First-principles data

According to PET-OMat-S (machine-learned potential), the Ni-Al compound Ni$_{2}$Al in Pnma, orthorhombic has a bulk modulus of 173 GPa.

At the PET-OMat-S (machine-learned potential) level, the Y-Ru-Zn compound Y$_{2}$RuZn$_{2}$ in I4/mmm, tetragonal shows a bulk modulus of 71 GPa.

At the r2SCAN+rVV10 level, the cadmium iodide CdI in P$\bar{3}$m1, trigonal shows a bulk modulus of 16 GPa.

According to rVV10, PdHf$_{2}$Te$_{3}$Se$_{3}$ in R3, rhombohedral has a bulk modulus of 31 GPa.

According to r²SCAN, the Ti-In-Ga compound Ti$_{5}$In$_{4}$Ga in P4/mmm, tetragonal has a bulk modulus of 101 GPa.

At the r²SCAN level, Fe4AlSi3 in P4/mmm shows a bulk modulus of 260 GPa.

According to vdW-DF2, the strontium palladium gold silicide SrPdAuSi$_{2}$ in I$\bar{4}$m2, tetragonal has a bulk modulus of 69 GPa.

According to r²SCAN, L10 AgAu in P4/mmm has a bulk modulus of 128 GPa.

At the r²SCAN level, the calcium silver arsenide CaAgAs in P$\bar{6}$m2, hexagonal shows a bulk modulus of 60 GPa.

At the EAM (force field) level, FeCo2Pd in P4mm shows a bulk modulus of 173 GPa.

According to PET-OMat-S (machine-learned potential), Ti5Co4Al in P4/mmm has a bulk modulus of 142 GPa.

At the r2SCAN+rVV10 level, InSi2P in Pmm2 shows a bulk modulus of 81 GPa.

According to r²SCAN, the titanium vanadium telluride Ti$_{6}$VTe$_{2}$ in P$\bar{6}$2m, hexagonal has a bulk modulus of 114 GPa.

According to r²SCAN, the calcium titanium nitride CaTi$_{2}$N$_{3}$ in P$\bar{3}$m1, trigonal has a bulk modulus of 222 GPa.

At the r²SCAN level, copper(I) phosphide (Cu$_{3}$P) in I$\bar{4}$3d, cubic shows a bulk modulus of 126 GPa.

At the r²SCAN level, the Sr-Pd-In compound SrPdIn$_{2}$ in Cmcm, orthorhombic shows a bulk modulus of 52 GPa.